Within HSE06 hybrid DFT, gadolinium pyrosilicate (Gd2Si2O7) (P2_1/c) is found to have a theoretical band gap of 6.4 eV.
Within r2SCAN meta-GGA, Ba2NiF6 (P-3m1) is found to have an elastic constant C44 of 37.97 GPa, a largest spin moment on one atom of 1.745 μB, a Poisson's ratio (Hill average) of 0.300, a longitudinal speed of sound in a polycrystal of 4.768 km/s, a transverse speed of sound in a polycrystal of 2.549 km/s and an elastic Debye temperature of 349.2 K. When Ba2NiF6 (tetragonal, I4/mmm) is measured, the ordered moment is 1.9 μB (for Ni, 4.2 K).
Mg5Ir3 (Cmmm) was studied in r2SCAN meta-GGA, where its nearest neighbours (Mg–Ir) equals 2.65 Å and its nearest neighbours (Mg–Mg) equals 2.72 Å.
Within r2SCAN meta-GGA, Ba2AuGa2 (C2/c) is found to have an elastic constant (C11) of 66.2 GPa, an elastic constant (C12) of 36.1 GPa, an elastic constant (C13) of 29.3 GPa, an elastic constant (C22) of 56.9 GPa, an elastic constant (C23) of 19.0 GPa and an elastic constant (C33) of 73.1 GPa.